Calculated properties

| compound | space group | method | result |
|---|---|---|---|
| monoclinic Ag₂CuIn₄ | C2/m | DFT-r2SCAN | unit cell volume 295.7 Å³; number of atoms in the cell 14 |
| orthorhombic Sc₃Al₂N₅ | Immm | DFT-PBEsol | volume of the conventional unit cell 201.9 Å³; number of atoms in the cell 20 |
| Sr2In2O5 | P4/mmm | SCAN+rVV10 | volume of the unit cell (Z = 1) 136.0 Å³ |
| tetragonal WAlAs | I4mm | PET-OMat-S (machine-learned potential) | volume of the conventional unit cell 91.93 Å³; number of atoms in the cell 6 |